Simulation summary

Compound  Space group  Theory  Remark  Result  measured
Cs6Au3ICl2  C2/m  r2SCAN+rVV10  -  distance to the convex hull 87 meV/atom; crystal binding energy relative to isolated atoms 2.84 eV per atom; calculated density 4.77 g/cc; heat of formation with spin-orbit effects included -1.120 eV per atom  -
AlHoO3  #62  r2SCAN  4f levels left out  distance to the convex hull 0.0 meV/atom; calculated density 7.92 g/cc  -
C4H12O3P2  #15  r2SCAN+rVV10  -  distance to the convex hull 0.0 meV/atom; crystal binding energy relative to isolated atoms 4.18 eV per atom; calculated density 1.49 g/cc  -
Cs2NbS4Tl  #12  r2SCAN+rVV10  -  distance to the convex hull 0.0 meV/atom; crystal binding energy relative to isolated atoms 4.15 eV per atom; calculated density 4.29 g/cc; heat of formation with spin-orbit effects included -1.257 eV per atom  -
Li2Mn2NiO8Ti  #12  r2SCAN+U  -  distance to the convex hull 30 meV/atom; calculated density 4.24 g/cc  -
GdKO12P4  #4  r2SCAN  -  distance to the convex hull 0.0 meV/atom; crystal binding energy relative to isolated atoms 5.57 eV per atom; calculated density 3.53 g/cc  -
ordered Rb1.5Li0.5CuBr4  #12  r2SCAN+U+rVV10  -  distance to the convex hull 61 meV/atom; calculated density 3.89 g/cc  -
PbTiO3  C2/m  r2SCAN+rVV10  -  distance to the convex hull 127 meV/atom; crystal binding energy relative to isolated atoms 5.79 eV per atom; calculated density 6.57 g/cc; heat of formation with spin-orbit effects included -2.413 eV per atom  PbTiO3 (macedonite, P4mm): formation enthalpy -1198.7 kJ/mol (298.15 K); PbTiO3 (macedonite, tetragonal perovskite, P4mm): density 7.82 g/cm³
ClCs6Ho21S34  #12  r2SCAN+rVV10  4f levels left out  distance to the convex hull 0.0 meV/atom; calculated density 5.36 g/cc  -
C8H6CaO5  #14  r2SCAN+rVV10  -  distance to the convex hull 144 meV/atom; crystal binding energy relative to isolated atoms 5.44 eV per atom; calculated density 1.73 g/cc  -
Sr2Cu(AsO4)2  C2/m  r2SCAN  -  distance to the convex hull 8 meV/atom; crystal binding energy relative to isolated atoms 4.80 eV per atom; calculated density 4.29 g/cc  -
CoF6Na2Ni  #14  r2SCAN+U  -  distance to the convex hull 3 meV/atom; calculated density 4.01 g/cc  -
C14H11KO4  #15  r2SCAN+rVV10  -  distance to the convex hull 145 meV/atom; crystal binding energy relative to isolated atoms 5.25 eV per atom; calculated density 1.58 g/cc  -
Rb2PbPu3O12  R-3m  r2SCAN  -  distance to the convex hull 62 meV/atom; crystal binding energy relative to isolated atoms 4.98 eV per atom; calculated density 6.99 g/cc; heat of formation with spin-orbit effects included -2.368 eV per atom  -
O4SnV  #109  r2SCAN+U  -  distance to the convex hull 40 meV/atom; calculated density 5.90 g/cc; heat of formation with spin-orbit effects included -2.172 eV per atom  -
FO2Ta  #9  r2SCAN  -  distance to the convex hull 38 meV/atom; crystal binding energy relative to isolated atoms 6.87 eV per atom; calculated density 6.52 g/cc; heat of formation with spin-orbit effects included -3.241 eV per atom  -